According to PBE+D3(BJ), ordered In0.5Al0.5N [P3m1] has a unit cell volume (4 atoms) of 52.37 Å³ and a volume per atom of 13.09 Å³.

At the DFT-r2SCAN level, As2 Fe1 Pd1 Y1 [P3m1] shows a unit cell volume (Z = 1) of 97.10 Å³ and a volume per atom of 19.42 Å³.